Computed values

formula, symmetry, case, theory, result, measured
AgTa3O8, Ibam, -, r2SCAN, heat capacity Cv at 50 K 46 J/(mol K); heat capacity Cv at 100 K 103 J/(mol K); heat capacity Cv at 200 K 182 J/(mol K); heat capacity Cv at 298 K 226 J/(mol K); heat capacity Cv at 600 K 275 J/(mol K); heat capacity Cv at 1000 K 290 J/(mol K), -
WCoIrRh, I-4m2, -, PBEsol+DMFT, γel 23.976 mJ/(mol K²), -
δ′-NbN, P63/mmc, at 5 GPa, PET-OMAD-S (machine-learned potential), entropy S at T = 298.15 K 31.38 J/(mol K), NbN (phase not stated) at ambient pressure: standard entropy 8.25 cal/(mol K) (298 K)
Ba2SiTe2S2, P21/m, -, r²SCAN+rVV10, vib. entropy (50 K) 49.0 J/(mol K); vib. entropy (100 K) 116.2 J/(mol K); vib. entropy (200 K) 210.0 J/(mol K); vib. entropy (298 K) 272.3 J/(mol K); vib. entropy (600 K) 389.2 J/(mol K); vib. entropy (1000 K) 476.7 J/(mol K), -
SrLaPt2In4, Amm2, -, r2SCAN, energy above hull (E_hull) 11 meV per atom; cohesive energy of the solid 4.18 eV/atom; DOS at the Fermi level 0.57 per eV per atom; γ_bare 10.72 mJ/(mol K²); ρ 9.25 g/cm3; E_form (SOC) -0.833 eV/atom, -
Ta2V, I4/mmm, -, PBEsol+DMFT, γel 12.045 mJ/(mol K²), -
B2 ScMg, -, -, r2SCAN, heat capacity Cv at 50 K 11.2 J/(mol K); heat capacity Cv at 100 K 29.2 J/(mol K); heat capacity Cv at 200 K 42.8 J/(mol K); heat capacity Cv at 298 K 46.4 J/(mol K); heat capacity Cv at 600 K 49.0 J/(mol K); heat capacity Cv at 1000 K 49.6 J/(mol K), -
Sc3TiCo4, P4/mmm, -, r2SCAN, energy above hull (E_hull) 3 meV per atom; cohesive energy of the solid 4.79 eV/atom; DOS at the Fermi level 0.36 per eV per atom; γ_bare 6.80 mJ/(mol K²); ρ 5.83 g/cm3, -
TiFe3Cd2, P4/mmm, on the lattice of TiFe3Al2, PBEsol+DMFT, γel 62.10 mJ/(mol K²), -
ZrGe, Cmcm, -, PBEsol, lowest q = 0 optical phonon frequency ν_opt (minus sign if imaginary) 102.2 cm⁻¹; mean linear thermal expansivity at room temperature 9.289 ×10⁻⁶ K⁻¹; Grüneisen coefficient at a temperature of 300 K 1.761; CP(T = 300 K) 47.86 J/(mol K); entropy S at T = 298.15 K 62.02 J/(mol K), -
Au6InSb, I4/mmm, -, r2SCAN, energy above hull (E_hull) 58 meV per atom; cohesive energy of the solid 3.21 eV/atom; DOS at the Fermi level 0.28 per eV per atom; γ_bare 5.28 mJ/(mol K²); ρ 15.23 g/cm3; E_form (SOC) -0.020 eV/atom, -
CaGe, Cmcm, -, PET-OMAD-S (machine-learned potential), lowest q = 0 optical phonon frequency ν_opt (minus sign if imaginary) 88.78 cm⁻¹; mean linear thermal expansivity at room temperature 17.66 ×10⁻⁶ K⁻¹; Grüneisen coefficient at a temperature of 300 K 1.526; CP(T = 300 K) 48.78 J/(mol K); entropy S at T = 298.15 K 70.46 J/(mol K), -